Within r²SCAN, CaPd2Au4 [I4/mmm] is found to have a net magnetic moment μ of 0.00 μB/atom. Ca2PbBiO6 [R3] (biaxially strained by -0.5% in the (10-10) plane) was studied in r²SCAN, where its c-axis length equals 14.96 Å, its density equals 6.739 g/cc, its mean NN distance equals 2.201 Å, its minimum first-shell distance around Pb equals 2.165 Å, its first-shell Pb bond distance (max.) equals 2.274 Å and its perpendicular strain ε_⊥ along the (10-10) normal equals 0.456 %. Within MS-B86bl, Ti2Co4GaAl [P4/mmm] (P4/mmm-ordered, unlike-pair fraction 100%) is found to have a net magnetic moment μ of 0.25 μB/atom. Within HSE, Cu4SnSiS6 [Cm] (biaxially strained by -1.2% in the (001) plane) is found to have a lowest optical-branch frequency at the BZ center (negative for an imaginary mode) of 62.07 cm⁻¹. Pd8AuAl2 [Immm] was studied in r²SCAN, where its average volume of palladium atoms by Bader partitioning equals 17.3 Å3, its average volume of gold atoms by Bader partitioning equals 17.2 Å3 and its average volume of aluminum atoms by Bader partitioning equals 6.1 Å3. Pd9Ge2Bi [P4/mmm] was studied in r²SCAN, where its elastic constant C11 equals 208 GPa, its elastic constant C12 equals 140 GPa, its elastic constant C13 equals 138 GPa, its elastic constant C33 equals 215 GPa, its elastic constant C44 equals 58.1 GPa and its elastic constant C66 equals 55.8 GPa. Tl3TaSe2S2 [Fmm2] was studied in r²SCAN+rVV10, where its electron density-of-states effective mass equals 4.1 m₀, its effective density of states in the conduction band at 300 K equals 2.1e+20 cm^-3, its ΔE to next CB equals 0.03 eV, its m_h* equals 0.65 m₀, its hole density-of-states effective mass equals 0.78 m₀ and its effective density of states at the valence band edge at 300 K equals 1.7e+19 cm^-3. LiAuF6 [R-3] (at 300 kelvin) was studied in r²SCAN, where its κ_lat (a axis) equals 1.6 W/m-K, its lattice thermal conductivity along the b axis equals 1.6 W/m-K and its κ_L,c equals 1.9 W/m-K. AgAuSnO2 [C2/c] was studied in DFT-LDA (remark: doubtful: it relaxed to a cell whose proportions differ from the given one's by over 8%), where its volume per atom equals 15.5 Å³ per atom. CaZn2P2 [P-3m1] was studied in r²SCAN+SOC, where its VB spin splitting equals 0.00 meV, its α (VB spin splitting) equals 0.00 eV Å, its spin splitting of the conduction band equals 0.00 meV and its CB spin-splitting coefficient α equals 0.00 eV Å. The point defect V(Si) in BaSiN2 [Cmce] was studied in r²SCAN with HSE06 band edges, where its PL band width W(300 K) for hole capture by the -4 state equals 0.48 eV. In2PbI6 [R3] was studied in r²SCAN, where its ΔE_f equals -0.78 eV atom⁻¹. Within r²SCAN, Y2MgAu4In [P4/mmm] is found to have an interband part of Im ε(ω) at a photon energy of 0.5 eV of 91, an interband part of Im ε(ω) at a photon energy of 0.75 eV of 49, an interband part of Im ε(ω) at a photon energy of 1 eV of 30, an interband part of Im ε(ω) at a photon energy of 1.25 eV of 22, an interband part of Im ε(ω) at a photon energy of 1.5 eV of 17 and an interband part of Im ε(ω) at a photon energy of 2 eV of 9.3. Pb10ZnCr6Si2O32F2 [P-1] was studied in r²SCAN, where its occupation n_2p per F atom equals 5.6 and its normalized first moment of the occupied F 2p projected density of states about the VBM equals -3.18 eV. CuAu2F6 [C2/c] was studied in r²SCAN shifted to the HSE06 gap, where its computed onset energy in excess of the band gap E_g equals 0.11 eV, its photon energy at which the direct absorption coefficient reaches 10 μm⁻¹ equals 2.58 eV, its linear absorption coefficient (direct transitions, 589 nm) equals 0.00 per μm and its photovoltaic efficiency limit of a 0.5 μm film from direct optical transitions equals 11.0 %. Within r²SCAN, Y2HfN3 [I4/mmm] is found to have an interband part of Im ε(ω) at a photon energy of 0.5 eV of 0.69, an interband part of Im ε(ω) at a photon energy of 0.75 eV of 0.53, an interband part of Im ε(ω) at a photon energy of 1 eV of 0.92, an interband part of Im ε(ω) at a photon energy of 1.25 eV of 1.0, an interband part of Im ε(ω) at a photon energy of 1.5 eV of 0.79 and an interband part of Im ε(ω) at a photon energy of 2 eV of 0.30.